r2SCAN+rVV10 predicts that amorphous Ge<sub>23</sub>Sb<sub>23</sub>Te<sub>25</sub>Se<sub>29</sub> (at.%) (remark: a learned potential made the glass; this method failed its lab check; its conductivities tend to be low) has an AF thermal conductivity at 100 K of 0.142 W/m·K, an AF thermal conductivity at 150 K of 0.148 W/m·K, an AF thermal conductivity at 200 K of 0.151 W/m·K, an AF thermal conductivity at 250 K of 0.152 W/m·K, an AF thermal conductivity at 400 K of 0.154 W/m·K and an AF thermal conductivity at 500 K of 0.154 W/m·K.